First-principles data

* wurtzite CdS (space group P6₃mc, hexagonal), +1.5% uniaxial strain along [1-100], other dimensions held: DFT-PBEsol computed smallest direct gap 1.006 eV [experiment: unstrained CdS (P63mc): band gap 2.4 eV (bulk)]
* C₅H₄N₂O₃S₂ (space group P1̄, triclinic), at 2 GPa: HSE06+D3 computed smallest direct gap 3.262 eV